Simulation summary

ScTi$_{2}$VO$_{6}$ (R3, rhombohedral), R3 order with 100% unlike pairs
functional: mBEEF
net magnetic moment μ: 0.4 μB per atom

Y$_{10}$NiSb$_{5}$ (Pmc2$_{1}$, orthorhombic)
functional: r2SCAN+rVV10
net magnetic moment μ: 0.1 μB per atom

LiCu$_{23}$Ta$_{8}$Se$_{32}$ (P$\bar{4}$2m, tetragonal)
functional: r2SCANh
net magnetic moment μ: 0.0 μB per atom

MnPt6Sn (P4/mmm)
functional: r2SCAN
net magnetic moment μ: 0.6 μB per atom